When a substitutional erbium impurity at the barium site (Er<sub>Ba</sub>) in BaAlNbO<sub>5</sub> (space group C2/c) is calculated with r2SCAN with HSE06 band edges (remark: further charges may be stable; 4f levels left out), the (0/1+) thermodynamic transition level above the valence band edge is 3.86 eV and the donor ionization energy (0/1+) is 0.62 eV.
When Al<sub>2</sub>(CN<sub>2</sub>)<sub>3</sub> (space group R-3c) is calculated with r2SCAN, the high-frequency dielectric constant ε<sub>∞</sub> (r2SCAN) is 3.59.
We ran r2SCAN on Fe<sub>3</sub>Co (space group Imma) and found that its worst-axis ρ<sub>0λ</sub> is 12.1 ×10⁻¹⁶ Ω m² and its charge-current spin polarization P<sub>j</sub> is 68 %.
When K<sub>3</sub>TcH<sub>8</sub> (space group I-42m) is calculated with r2SCAN with spin–orbit coupling, the valence-band spin-splitting energy is 0.00 meV, the CB spin splitting is 8 meV and the spin-splitting coefficient α<sub>CB</sub> is 0.13 eV Å.